Cs3KAu2Bi2 in Pm
functional: r2SCAN+rVV10
principal EFG component V_zz at the K site: 0.32 ×10²¹ V/m²
electric field gradient asymmetry η at the potassium nucleus: 0.06
absolute value of eQV_zz/h at the potassium nucleus: 0.468 MHz
highest NQR transition frequency for K: 0.234 MHz

CaAg2SiS4 in I222
functional: r2SCAN meta-GGA
principal EFG component V_zz at the Si site: 0.37 ×10²¹ V/m²
electric field gradient asymmetry η at the silicon nucleus: 0.31
principal EFG component V_zz at the S site: 9.02 ×10²¹ V/m²
electric field gradient asymmetry η at the sulfur nucleus: 0.65
absolute value of eQV_zz/h at the sulfur nucleus: 15.1 MHz
highest NQR transition frequency for S: 8.09 MHz

KTl3Np2Te6 in C2/m
functional: r2SCAN+rVV10
principal EFG component V_zz at the K site: -1.18 ×10²¹ V/m²
electric field gradient asymmetry η at the potassium nucleus: 0.55
absolute value of eQV_zz/h at the potassium nucleus: 1.73 MHz
highest NQR transition frequency for K: 0.906 MHz

PbUO2(SeO3)2 in Pmc21
functional: r2SCAN meta-GGA
principal EFG component V_zz at the U site: 80.3 ×10²¹ V/m²
electric field gradient asymmetry η at the uranium nucleus: 0.28

CeCrGe3 in P63/mmc
functional: r2SCAN meta-GGA
principal EFG component V_zz at the Cr site: -1.00 ×10²¹ V/m²
electric field gradient asymmetry η at the chromium nucleus: 0.00
absolute value of eQV_zz/h at the chromium nucleus: 3.64 MHz
highest NQR transition frequency for Cr: 1.82 MHz
principal EFG component V_zz at the Ge site: -2.70 ×10²¹ V/m²
electric field gradient asymmetry η at the germanium nucleus: 0.15

MgAg3Au2 in Cmmm
functional: r2SCAN meta-GGA
principal EFG component V_zz at the Mg site: 0.44 ×10²¹ V/m²
electric field gradient asymmetry η at the magnesium nucleus: 0.55
absolute value of eQV_zz/h at the magnesium nucleus: 2.13 MHz
highest NQR transition frequency for Mg: 0.608 MHz

Sc2Ti3TaN6 in C2/m
functional: r2SCAN meta-GGA
principal EFG component V_zz at the Sc site: -0.34 ×10²¹ V/m²
electric field gradient asymmetry η at the scandium nucleus: 0.63
absolute value of eQV_zz/h at the scandium nucleus: 1.82 MHz
highest NQR transition frequency for Sc: 0.374 MHz
principal EFG component V_zz at the Ta site: 3.18 ×10²¹ V/m²
electric field gradient asymmetry η at the tantalum nucleus: 0.38

Zr6PdGa in Pm-3
functional: r2SCAN meta-GGA
principal EFG component V_zz at the Zr site: 12.5 ×10²¹ V/m²
electric field gradient asymmetry η at the zirconium nucleus: 0.37
absolute value of eQV_zz/h at the zirconium nucleus: 53.2 MHz
highest NQR transition frequency for Zr: 15.6 MHz
principal EFG component V_zz at the Pd site: 0.00 ×10²¹ V/m²
principal EFG component V_zz at the Ga site: 0.00 ×10²¹ V/m²

IrB in P63/mmc
functional: r2SCAN meta-GGA
principal EFG component V_zz at the B site: 0.98 ×10²¹ V/m²
electric field gradient asymmetry η at the boron nucleus: 0.00
absolute value of eQV_zz/h at the boron nucleus: 0.962 MHz
highest NQR transition frequency for B: 0.481 MHz

Zr8Ti in I4/mmm
functional: r2SCAN meta-GGA
principal EFG component V_zz at the Ti site: 0.06 ×10²¹ V/m²
electric field gradient asymmetry η at the titanium nucleus: 0.00
absolute value of eQV_zz/h at the titanium nucleus: 0.368 MHz
highest NQR transition frequency for Ti: 0.079 MHz

SrAgSeBr in R-3m
functional: r2SCAN+rVV10
principal EFG component V_zz at the Ag site: -0.74 ×10²¹ V/m²
electric field gradient asymmetry η at the silver nucleus: 0.00
principal EFG component V_zz at the Sr site: 1.41 ×10²¹ V/m²
electric field gradient asymmetry η at the strontium nucleus: 0.00
absolute value of eQV_zz/h at the strontium nucleus: 10.4 MHz
highest NQR transition frequency for Sr: 1.73 MHz

K3TeI7 in Cm
functional: r2SCAN+rVV10
principal EFG component V_zz at the Te site: -16.3 ×10²¹ V/m²
electric field gradient asymmetry η at the tellurium nucleus: 0.07